Calculated properties

DFT (PBEsol) run on SnFe8Ta3 [R3m] finished: volume of the conventional unit cell (hexagonal axes, 36 atoms) = 461.0 Å³
r2SCAN meta-GGA run on Cd2Si2AsP3 [C2] finished: conventional cell volume = 350.1 Å³, number of atoms in the cell = 16, volume per atom = 21.88 Å³